r2SCAN predicts that Ge1 Sc2 Sn1 (space group C2/m) has a unit cell volume of 332.5 Å³ and a number of formula units Z of 4.